DFT results

r2SCAN+rVV10 gives Be3CdPo4 (space group I-42m, no. 121) a unit cell volume of 444.6 Å³, a number of formula units Z of 2 and a volume per atom of 27.79 Å³.

DFT (LDA) predicts that In2Ti3N4 (space group P-3m1) has a unit-cell volume (9 atoms) of 110.3 Å³.

DFT-PBEsol gives ordered WSi0.5Ge0.5 (space group P2/m, no. 10) a cell volume (4 atoms) of 59.34 Å³.

DFT-r2SCAN predicts that LaMg2Ni2 (space group I4/mmm, no. 139) has a conventional cell volume (10 atoms) of 194.9 Å³.

r2SCAN+rVV10 predicts that Pd(NO3)2 (space group P21/c) has a unit cell volume (Z = 2) of 211.0 Å³.

DFT-r2SCAN predicts that Li2CuO2 (space group Immm) has a unit cell volume of 97.60 Å³, a number of atoms in the cell of 10 and a volume per atom of 9.760 Å³.

CHGNet 0.3.0+D3(BJ) (machine-learned potential) gives CNH6F (space group R3m, no. 160) a unit-cell volume (hexagonal axes, 27 atoms) of 217.5 Å³.

DFT-r2SCAN gives Rb2CdO2 (space group Pbcn, no. 60) a cell volume V of 426.9 Å³, a number of formula units Z of 4 and a volume per atom of 21.35 Å³.

DFT-PBEsol gives ScTaCoZn (space group P4mm, no. 99) a unit cell volume (Z = 1) of 61.91 Å³.

DFT-r2SCAN gives zinc-blende Si0.5Ge0.5 (space group F-43m, no. 216) a volume of the unit cell of 171.3 Å³ and a number of atoms in the cell of 8.

DFT-r2SCAN predicts that Ba2GdAlO5 (space group P2_1/m, no. 11) has a volume of the conventional unit cell (18 atoms) of 293.4 Å³.

DFT-PBEsol predicts that CaCu5-type LaNi5 (space group P6/mmm) has a volume of the conventional unit cell of 82.04 Å³ and a number of atoms in the cell of 6.

r2SCAN+D3(BJ)-ATM gives RhIn2 (space group Pnma, no. 62) a cell volume of 232.5 Å³ and a number of atoms in the cell of 12.

DFT-PBEsol gives Sc2InGaN4 (space group P2_1/m, no. 11) a cell volume V of 177.5 Å³, a number of formula units Z of 2 and a volume per atom of 11.10 Å³.

DFT-PBEsol gives ScHf2TiN4 (space group Cmmm) a cell volume V of 173.1 Å³ and a number of formula units Z of 2.

r2SCAN+rVV10 predicts that K2Zn2BiP (space group Pmm2) has a cell volume (6 atoms) of 169.8 Å³ and a volume per atom of 28.30 Å³.